DFT results

r²SCAN+rVV10 run on In2BiAs [I-42d] finished: root-mean-square displacement of In along one axis at 298 K = 0.135 Å, root-mean-square displacement of Bi along one axis at 298 K = 0.128 Å, root-mean-square displacement of As along one axis at 298 K = 0.118 Å